Computed values

Q: What does DFT-LDA give for In4NAs3 in Pmm2?
A: The unit-cell volume is 188.3 Å³ and the number of formula units Z is 1.

Q: What does DFT (r2SCAN) give for O48OsTe15 in R-3?
A: The volume of the unit cell (hexagonal axes) is 2214 Å³ and the number of atoms in the cell is 192.

Q: What does DFT (PBE) give for CrAs (chromium arsenide) in P6_3/mmc?
A: The volume of the conventional unit cell (4 atoms) is 64.89 Å³.

Task: estimate the DFT (PBE) result for Al6LuTh2 in P6/mmm.
Answer: cell volume V 204.1 Å³, number of formula units Z 1 and volume per atom 22.68 Å³

Q: What does DFT (r2SCAN) give for AgNi in Pmma (remark: doubtful)?
A: The unit cell volume is 55.62 Å³ and the number of formula units Z is 2.

Q: What does DFT (PBE) give for Au2InPdSn in P3m1?
A: The cell volume V (Z = 1) is 108.1 Å³ and the volume per atom is 21.62 Å³.

Q: What does PET-OMat-S (machine-learned potential) give for KCO2H in Cmcm?
A: The cell volume (20 atoms) is 295.2 Å³ and the volume per atom is 14.76 Å³.

Task: estimate the DFT (PBE) result for CuMnSb in I-4m2.
Answer: unit-cell volume (6 atoms) 112.9 Å³ and volume per atom 18.82 Å³

Task: estimate the DFT (PBEsol) result for F2IK in R-3m.
Answer: conventional cell volume (hexagonal axes) 280.7 Å³ and number of atoms in the cell 12

Q: What does PBEsol+D3 give for BeSeTe2Zn2 in P3m1?
A: The conventional cell volume (Z = 1) is 140.5 Å³.

Task: estimate the DFT (r2SCAN) result for Cu5Pd5Sr2 in Pmmm.
Answer: cell volume 204.8 Å³ and number of formula units Z 1

Q: What does DFT (PBEsol) give for CMn2P2Sr2 in C2/m?
A: The cell volume (Z = 2) is 242.2 Å³.

Q: What does r²SCAN+rVV10 give for AsInSe3 in P3m1?
A: The conventional cell volume is 122.2 Å³ and the number of atoms in the cell is 5.

Task: estimate the rVV10 result for C28H18N6 in P-1.
Answer: unit cell volume 501.9 Å³, number of atoms in the cell 52 and volume per atom 9.652 Å³

Task: estimate the DFT (PBEsol) result for In4GaBP6 in Cm.
Answer: cell volume 523.4 Å³ and number of formula units Z 2

Task: estimate the DFT (r2SCAN) result for NaSmUO5 in P21/c.
Answer: cell volume (Z = 4) 486.7 Å³ and volume per atom 15.21 Å³

Q: What does r²SCAN+rVV10+SOC give for C2TiV2 in R-3m?
A: The unit-cell volume (hexagonal axes) is 157.5 Å³, the number of formula units Z is 3 and the volume per atom is 10.50 Å³.

Q: What does DFT (PBEsol) give for Cu3GaO3 in R32?
A: The unit cell volume (hexagonal axes) is 239.0 Å³ and the number of formula units Z is 3.

Q: What does DFT (r2SCAN) give for Li2SrGeO4 (lithium strontium germanate) in Pmn2_1?
A: The unit cell volume is 194.4 Å³, the number of formula units Z is 2 and the volume per atom is 12.15 Å³.

Task: estimate the BEEF-vdW result for AgW4 in I4/mmm.
Answer: volume of the unit cell 166.6 Å³, number of atoms in the cell 10 and volume per atom 16.66 Å³

Task: estimate the WC result for rutile tungsten dioxide in P4_2/mnm.
Answer: cell volume V 66.01 Å³, number of formula units Z 2 and volume per atom 11.00 Å³

Task: estimate the DFT (PBE) result for CoNiPdRuSi8 in R3m.
Answer: volume of the unit cell (hexagonal axes) 517.1 Å³ and number of atoms in the cell 36

Task: estimate the HSE03+SOC result for AlMo4Pt3 in Amm2.
Answer: cell volume (Z = 2) 239.6 Å³ and volume per atom 14.98 Å³

Q: What does PET-OMAD-S (machine-learned potential) give for CuInZn in F-43m?
A: The volume of the unit cell is 212.2 Å³ and the number of formula units Z is 4.